PbCl₂F (space group I4/mmm, tetragonal) by HSE06 → effective mass of electrons 0.29 m_e
LiPaVO₅ (space group C2/c, monoclinic) by r2SCAN → effective mass of electrons 2.90 m_e
ScVO4 (space group Cmcm) by r2SCAN → effective mass of electrons 1.20 m_e
PuO(CO₃) (space group P6₃/mmc, hexagonal) by r2SCAN → effective mass of electrons 11.00 m_e
Na₂AgPmBr₆ (space group R3, rhombohedral) by r²SCAN+rVV10 → effective mass of electrons 0.99 m_e
ZnCrO(PO₄) (space group C2/c, monoclinic) by r²SCAN+U → effective mass of electrons 2.50 m_e
Cs2MoSCl5 (space group I4mm) by r²SCAN+U+rVV10 → effective mass of electrons 11.00 m_e
C₁₂H₁₄O₄S₃ (space group P-1, triclinic) by r²SCAN+rVV10 → effective mass of electrons 5.60 m_e
GeTeF₆ (space group R-3, rhombohedral), at 10 GPa by LDA → effective mass of electrons 0.90 m_e
Li₂CdCrCl₆ (space group P1, triclinic) by r²SCAN+U → effective mass of electrons 6.50 m_e
FrCdCl₃ (space group P6₃/mmc, hexagonal) by HSE06 → effective mass of electrons 0.38 m_e
ordered HgS₀.₇₅Te₀.₂₅ (space group Pmn2₁, orthorhombic) by HISS → effective mass of electrons 0.06 m_e
SbAs₃N₄O₄ (space group P1, triclinic) by PBEsol → effective mass of electrons 0.52 m_e
ordered MgS₀.₂₅Te₀.₇₅ (space group P3m1, trigonal) by r²SCAN+D3(BJ) → effective mass of electrons 0.27 m_e
RaSnF6 (space group R-3) by vdW-DF-cx → effective mass of electrons 0.59 m_e
Y₂ScInN₄ (space group Cmmm, orthorhombic) by PBEsol → effective mass of electrons 0.25 m_e